Simulation summary

With GW (G0W0 from r2SCAN), we obtain for MgHgZn2S4 in I-42m a calculated minimum direct band gap of 3.06 eV, a Z(VBM) of 0.77, a QP weight at the CBM of 0.80, a calculated band gap with SOC of 3.04 eV and a calculated lowest direct energy gap with spin–orbit effects of 3.04 eV.
With r2SCAN+D4, we obtain for hexalithium uranate in R-3m (+3% biaxial strain in the (0001) plane, other dimensions held) a calculated smallest direct gap of 2.371 eV.
Calculations on S4SnTe in P2/m with r2SCAN+rVV10 yield a n(Sn 5s) per atom summed over filled states of 1.2, an occupied Sn 5s band center relative to the valence band maximum of -8.31 eV, a n(Sn 5p) per atom summed over filled states of 2.0, a n(Te 5s) per atom summed over filled states of 2.0, an occupied Te 5s band center relative to the valence band maximum of -11.15 eV and a n(Te 5p) per atom summed over filled states of 3.0.
With r2SCAN, we obtain for triiron silicide in Pm-3m a distance between nearest iron atoms of 2.54 Å and a nearest-neighbour Fe–Si distance of 2.54 Å.